Calculated properties

formula & space group & system & measured & theory & remark & result \\
\hline
monoclinic CaGa$_2$O$_5$Pb & Cm & - & - & DFT-r2SCAN & - & mean electronic relative permittivity 4.638; long-wavelength refractive index (mean over directions) 2.154 \\
monoclinic F$_4$MnNa & P2$_1$/c & - & - & r2SCAN+U & - & elastic constant (C11) 70.0 GPa; elastic constant (C12) 45.9 GPa; elastic constant (C13) 33.2 GPa; elastic constant (C22) 81.5 GPa; elastic constant (C23) 46.0 GPa; elastic constant (C33) 95.5 GPa \\
orthorhombic Al$_9$Ir$_2$Y$_3$ & Immm & - & - & DFT-r2SCAN & - & computed band gap with spin-orbit coupling 0.00 eV \\
orthorhombic silver selenate & Fddd & p-type transport & - & r2SCAN + spin-orbit coupling & The undoped crystal's own electrons and holes change the coefficient by 10 μV/K or more up to 10¹⁸ per cm³ at 600 K and up to 10¹⁹ at 900 K, and the second set's often at heavier doping and lower temperature too. Those values, of which some even have their sign reversed, hang on the gap, and on giving electrons and holes the same relaxation time. r2SCAN usually makes a gap too narrow. HSE06 gives these bands a gap of 2.16 eV & highest power factor over relaxation time (300 K) 19 ×10¹⁰ W/(m K² s); highest power factor over relaxation time (600 K) 23 ×10¹⁰ W/(m K² s); highest power factor over relaxation time (900 K) 24 ×10¹⁰ W/(m K² s) \\
C2/m Al$_2$O$_3$(100) on a F-43m GaAs(100) substrate & - & - & the interface of GaAs with Al2O3: valence band offset = 3.67 eV (GaAs's edge is the higher, film, HR-XPS core-level), conduction band offset = 2.09 eV (Al2O3's edge is the higher, (100) face, ALD film on S-passivated n-GaAs, XPS and energy loss) & r2SCAN+rVV10 with HSE06 band edges & - & valence offset (film less substrate) -4.01 eV; conduction offset (film less substrate) 1.33 eV \\
rhombohedral Cd$_3$MoNa$_4$O$_8$ & R-3m & - & - & DFT-r2SCAN & - & formation energy -1.68 eV/atom \\
rhombohedral Ga$_4$Ir$_2$Mn & R-3m & - & - & DFT-r2SCAN & - & states at the Fermi level per eV per atom of its element (Mn 3d) 0.35; states at the Fermi level per eV per atom of its element (Ir 5d) 0.28; states at the Fermi level per eV per atom of its element (Ga 4s) 0.031; states at the Fermi level per eV per atom of its element (Ga 4p) 0.15 \\
tetragonal N$_2$Pa$_2$Po & I4/mmm & - & - & DFT-r2SCAN & - & states at Fermi level with spin-orbit coupling 1.10 per eV per atom \\
monoclinic MgSn$_5$Te$_6$ & C2/m & - & - & DFT-PBEsol & doubtful: the gap is so narrow that the bands may be crossed or inverted & computed smallest direct gap 0.218 eV \\
Cu$_{2.688}$Ag$_{0.312}$PS$_4$ & Pmn2$_1$ & random mixed crystal & - & DFT-HSE06 & - & computed band gap with spin-orbit coupling 2.28 eV; computed least direct gap 2.33 eV; computed gap bowing 0.20 eV \\
hexagonal Cu$_3$Mg$_4$ & P6/mmm & - & - & DFT-r2SCAN & - & interband ε2 (0.5 eV) 47; interband ε2 (0.75 eV) 88; interband ε2 (1 eV) 85; interband ε2 (1.25 eV) 47; interband ε2 (1.5 eV) 31; interband ε2 (2 eV) 10 \\
monoclinic Ca$_2$MgO$_6$Ta & P2$_1$/c & - & - & DFT-r2SCAN & - & electrons per atom (filled shells, Ta 5d) 2.4; band centre from the Fermi level (filled shells, Ta 5d) -3.28 eV; electrons per atom (filled shells, O 2p) 5.1; band centre from the Fermi level (filled shells, O 2p) -1.76 eV \\